First-principles data

Li4V7O12 (space group P21)
functional: derived from Berry phases for the Born charges (r2SCAN+U)
maximum principal-axis Born charge Z* for V: 6.90 e